Computed values

Q: What does PBEsol give for tetragonal TiCo3 (I4/mmm)?
A: The elastic constant C12 is 180.2 GPa, the elastic constant C13 is 181.3 GPa, the elastic constant C33 is 254.8 GPa, the elastic constant C44 is 121.2 GPa, the largest spin moment on one atom is 1.171 μB and the Poisson's ratio (Hill average) is 0.329.